Simulation summary

Q: What does r²SCAN+rVV10 give for monoclinic K₂Ni(C₄O₂S₂)₂·2H₂O (#14)?
A: The number of electrons in occupied 2p states per C atom is 2.3, the DOS-weighted average of E − E_VBM over occupied C 2p states is -6.21 eV, the number of electrons in occupied 2p states per O atom is 4.7, the DOS-weighted average of E − E_VBM over occupied O 2p states is -5.07 eV, the number of electrons in occupied 3p states per S atom is 4.3 and the DOS-weighted average of E − E_VBM over occupied S 3p states is -3.49 eV.

Task: estimate the DFT-r2SCAN result for tetragonal La₂SeSF₂ (#99).
Answer: valence-band separation Ev1 − Ev2 0.00 eV

Task: estimate the r²SCAN with HSE06 band edges result for Ti vacancy in Na4Pt3TiO8 (C2/m).
Answer: no. of unpaired electrons for defect charge -1 3, no. of unpaired electrons for defect charge -2 0.00, no. of unpaired electrons for defect charge -3 1 and no. of unpaired electrons for defect charge -4 0.00

Task: estimate the r²SCAN with spin–orbit coupling result for p-type transport in orthorhombic SrIrIn₄ (#51) (remark: The undoped crystal's own electrons and holes change the coefficient by 10 μV/K or more up to 10²¹ per cm³ at 300 K, up to 10²¹ at 600 K and up to 10²¹ at 900 K, and the second set's often at heavier doping and lower temperature too. Those values hang on the overlap, and on giving electrons and holes the same relaxation time. HSE06 gives these bands no gap).
Answer: maximum S²σ/τ at 300 K 0.037 ×10¹⁰ W/(m K² s), maximum S²σ/τ at 600 K 0.25 ×10¹⁰ W/(m K² s) and maximum S²σ/τ at 900 K 0.67 ×10¹⁰ W/(m K² s)